Simulation summary

Calculations on cubic Ga2Fe6B in Fm-3m with r²SCAN yield a net magnetization of 1.62 Bohr magnetons per atom.
Calculations on an Al–C defect pair (Al_C–C_i) in cubic diamond (carbon) with HSE06 (remark: the host may rearrange around Al_C–C_i(-3)) yield a M_tot (q = -3) of 0 Bohr magnetons.
Calculations on monoclinic C6H4Cu2N4S2 in P2_1/c with r²SCAN+rVV10 yield a bulk elastic modulus of 20 GPa.
With r²SCAN+SOC, we obtain for AlB2-type TaB2 in P6/mmm a calculated band-gap energy of 0.00 eV. When it is measured, the band gap is 0 eV (metallic, no gap).